Simulation summary

crystal & symmetry & theory & formation energy per atom [eV atom⁻¹] \\
\hline
PbCs2Cl2At2 & I4/mmm & DFT-LDA & -1.53 \\